Calculated properties

AMSET without the carriers' screening of phonons (r²SCAN's bands fitted to HSE06's, with spin-orbit coupling) predicts that MgZnSi2P4 (I-4) has a relative contribution of polar optical phonons to hole scattering in the pure crystal at 600 K of 90 %, a p-type power factor anisotropy at 600 K (AMSET, best-axis peak over worst-axis value at the same doping) of 1.1, a peak thermoelectric power factor (PF) for holes along the most favorable axis calculated with AMSET at 600 K of 27.7 μW/(cm K²), an AMSET-predicted p-type electrical conductivity at a carrier density of 10¹⁹ cm⁻³ and T = 600 K of 43 S/cm and a μ_h (p = 10¹⁹ cm⁻³, 600 K, AMSET) of 27 cm² V⁻¹ s⁻¹.

AMSET without the carriers' screening of phonons (r²SCAN's bands fitted to HSE06's, with spin-orbit coupling) gives Ag2ZnIn2S5 (Cm) a relative contribution of polar optical phonons to hole scattering in the pure crystal at 600 K of 89 %, a p-type power factor anisotropy at 600 K (AMSET, best-axis peak over worst-axis value at the same doping) of 411.5, a peak thermoelectric power factor (PF) for holes along the most favorable axis calculated with AMSET at 600 K of 10.8 μW/(cm K²), an AMSET-predicted p-type electrical conductivity at a carrier density of 10¹⁹ cm⁻³ and T = 600 K of 12 S/cm and a μ_h (p = 10¹⁹ cm⁻³, 600 K, AMSET) of 8 cm² V⁻¹ s⁻¹.

AMSET without the carriers' screening of phonons (r²SCAN's bands fitted to HSE06's, with spin-orbit coupling) gives Cu3Au3Ta2Se8 (C222) a relative contribution of polar optical phonons to hole scattering in the pure crystal at 600 K of 90 %, a p-type power factor anisotropy at 600 K (AMSET, best-axis peak over worst-axis value at the same doping) of 4.3, a peak thermoelectric power factor (PF) for holes along the most favorable axis calculated with AMSET at 600 K of 28.1 μW/(cm K²), an AMSET-predicted p-type electrical conductivity at a carrier density of 10¹⁹ cm⁻³ and T = 600 K of 56 S/cm and a μ_h (p = 10¹⁹ cm⁻³, 600 K, AMSET) of 35 cm² V⁻¹ s⁻¹.